DFT results

## orthorhombic Ni4CuRhAl8 (space group Cmmm, no. 65)
DFT-r2SCAN results
unit-cell volume (Z = 2): 379.2 Å³

## orthorhombic NbW2RuC4 (space group Cmm2, no. 35)
mBEEF results
unit-cell volume: 164.5 Å³
number of atoms in the cell: 16

## cubic SiSn (space group Fm-3m, no. 225)
revPBE results
unit cell volume: 183.5 Å³
number of formula units Z: 4
volume per atom: 22.93 Å³

## tetragonal La2YRh2 (space group P4/mbm, no. 127)
DFT-r2SCAN results
unit-cell volume (10 atoms): 251.6 Å³

## trigonal Cs2Mn3Br8 (space group P-3m1, no. 164)
r²SCAN+U results
unit cell volume: 527.0 Å³
number of atoms in the cell: 13
volume per atom: 40.54 Å³

## CsCl-type ruthenium monosilicide
DFT (LDA) results
cell volume: 24.43 Å³
number of atoms in the cell: 2
volume per atom: 12.21 Å³

## NbSe3 (space group P21/m)
revPBE results
remark: it relaxed far from the starting structure
unit cell volume: 706.6 Å³
number of atoms in the cell: 24
volume per atom: 29.44 Å³

## Cd4HgTe5 (space group Imm2)
Stillinger-Weber (force field) results
conventional cell volume: 678.5 Å³
number of atoms in the cell: 20
volume per atom: 33.92 Å³

## CuSbTe2 (space group R-3m)
DFT-PBE results
volume of the unit cell (hexagonal axes): 310.2 Å³
number of atoms in the cell: 12
volume per atom: 25.85 Å³

## orthorhombic Ca4NBiTe (space group Cmcm, no. 63)
DFT-r2SCAN results
unit-cell volume: 743.2 Å³
number of atoms in the cell: 28
volume per atom: 26.54 Å³

## monoclinic Zr6Nb2O17 (space group C2, no. 5)
r²SCANh results
volume of the unit cell: 1071 Å³
number of formula units Z: 4

## monoclinic Mo9Zn7Al20 (space group C2/m, no. 12)
OFR2 results
unit cell volume: 1047 Å³
number of formula units Z: 2
volume per atom: 14.54 Å³

## orthorhombic ErCoAl (space group Amm2, no. 38)
DFT-PBE results
volume of the unit cell: 411.1 Å³
number of formula units Z: 8

## orthorhombic InGa3As4 (space group Pmm2, no. 25)
DFT-PBEsol results
volume of the unit cell: 191.5 Å³
number of formula units Z: 1

## monoclinic Cd8S5SeTe2 (space group P2/m, no. 10)
DFT-PBEsol results
cell volume: 350.9 Å³
number of formula units Z: 1

## Zr4InGa (space group C2/m)
DFT-PBEsol results
unit cell volume: 248.4 Å³
number of atoms in the cell: 12
volume per atom: 20.70 Å³